Simulation summary

According to PBEsol+DMFT, ordered W0.5Mo1.5Ta0.5Nb0.5 (space group Cmm2) has a γ of 4.047 mJ/(mol K²).
According to PBEsol+DMFT, GaAl4Mn2Ge (space group P-3m1) ((2+2) SL) has a γ of 24.096 mJ/(mol K²).
According to PBEsol+DMFT, a (100)-oriented surface of NiPt2Mg (space group I4/mmm) (7.8 Å slab) has a γ of 24.096 mJ/(mol K²).
At the PBEsol+DMFT level, CoB (space group P63/mmc) shows a γ of 1.160 mJ/(mol K²). In experiments on CoB (Pnma), the Sommerfeld coefficient is 0.66 mJ/(mol K²).
At the PBEsol+DMFT level, CdCoRhTi (space group I-4m2) (using the TiRhCoIn cell parameters) shows a γ of 2.784 mJ/(mol K²).
At the PBEsol+DMFT level, PdTiGe (space group P-62m) shows a γ of 2.715 mJ/(mol K²).
According to PBEsol+DMFT, TaCoCu4 (space group F-43m) has a γ of 4.764 mJ/(mol K²).
At the PBEsol+DMFT level, L12 triiron aluminide (Fe3Al) shows a γ of 115.76 mJ/(mol K²).
At the PBEsol+DMFT level, Ga2Fe2Si (space group C2/m) (remark: doubtful: the result may owe much to the strain of another method's geometry) shows a γ of 14.180 mJ/(mol K²).
At the PBEsol+DMFT level, cubic perovskite NbSrO3 ((111) plane strained biaxially by +1.6%, remaining dimensions unchanged) shows a γ of 4.515 mJ/(mol K²).
At the PBEsol+DMFT level, NiCo3Rh2 (space group C2/m) shows a γ of 81.24 mJ/(mol K²).
At the PBEsol+DMFT level, Cu2AgCl4 (space group P-42m) (at p = 4 GPa) shows a γ of 32.032 mJ/(mol K²).
According to PBEsol+DMFT, Pt3Fe3NbTi (space group Pmm2) ((1+1) SL) has a γ of 68.208 mJ/(mol K²).
According to PBEsol+DMFT, Al4FeLa (space group Pmma) has a γ of 9.138 mJ/(mol K²).
According to PBEsol+DMFT, Fe2YGeSi (space group I4mm) has a γ of 17.015 mJ/(mol K²).
At the PBEsol+DMFT level, TiSb (space group P213) shows a γ of 3.450 mJ/(mol K²).